First-principles data

When VWC [Pmn21] is calculated with DFT-r2SCAN, the density of states within about 0.2 eV of the Fermi level is 0.495 states/eV per atom, the shear modulus (Hill average) is 163.6 GPa, the Young's modulus (Hill average) is 415.8 GPa, the Drude plasma energy (mean over directions) is 4.872 eV, the resistivity times mean free path, ρλ (mean over directions) is 10.17 10⁻¹⁶ Ω m² and the Poisson's ratio (Hill average) is 0.271.
When cubic MnSe (manganese(II) selenide) [P-43n, #218] is calculated with DFT-r2SCAN, the largest atomic moment is 4.25 μB, the magnetisation is 0.00 T and the lead of parallel spins over the best other order is -125.7 meV per magnetic atom.